Formula; Symmetry; Theory; Remark; Result
Sc4AlInN6; C2/m, monoclinic; DFT (PBEsol); -; volume of the unit cell (24 atoms) 262.5 Å³
antiperovskite Rb3AuO; -; r2SCAN meta-GGA; -; "volume of the conventional unit cell 167.2 Å³; number of atoms in the cell 5"
Lu2AlO3(PO4); Cm, monoclinic; HSE06 hybrid DFT; -; "volume of the conventional unit cell 283.6 Å³; number of atoms in the cell 22"
BaAg2TiSSe3; Cm, monoclinic; MACE-MPA-0 (machine-learned potential); -; unit cell volume (16 atoms) 435.0 Å³
GaSCl; Amm2, orthorhombic; r²SCAN+D4; -; "conventional cell volume 155.5 Å³; number of atoms in the cell 6; volume per atom 25.91 Å³"
Li2In; Cmcm, orthorhombic; DFT (PBEsol); -; "unit-cell volume (12 atoms) 216.6 Å³; volume per atom 18.05 Å³"
KTlPdCl3Br; Pm; r2SCAN meta-GGA; -; "volume of the conventional unit cell (7 atoms) 217.9 Å³; volume per atom 31.13 Å³"
PbSnS2; R3m, rhombohedral; DFT (PBEsol); -; "volume of the conventional unit cell (hexagonal axes) 302.3 Å³; number of formula units Z 3"
Mn2V3O8; P63mc, hexagonal; r²SCAN+U; -; "volume of the unit cell 287.0 Å³; number of formula units Z 2"
Mg2HgZnS4; I-42m, tetragonal; r2SCAN meta-GGA; -; "cell volume 361.7 Å³; number of formula units Z 2"
In2SnO5; Pnma, orthorhombic; HSE06 hybrid DFT; -; unit cell volume (Z = 4) 400.0 Å³
WCu6Ni; P4/mmm, tetragonal; EAM (force field); -; volume of the conventional unit cell (Z = 1) 95.90 Å³
Nb3Ag; Pm-3n, cubic; r2SCAN meta-GGA; -; "unit cell volume 142.6 Å³; number of atoms in the cell 8"
LaCeCu2Sn2; P-6m2; HSE06 hybrid DFT; doubtful; unit cell volume (Z = 2) 298.4 Å³
NbZr2CN2; Imm2, orthorhombic; DFT (PBEsol); -; "volume of the conventional unit cell 139.3 Å³; number of atoms in the cell 12"
Ba4PtN; C2/m, monoclinic; r²SCAN+rVV10; -; unit-cell volume (Z = 2) 477.1 Å³